First-principles data

[r2SCAN+rVV10] triclinic RhNbF8 (No. 2): unit cell volume (20 atoms) = 247.4 Å³, volume per atom = 12.37 Å³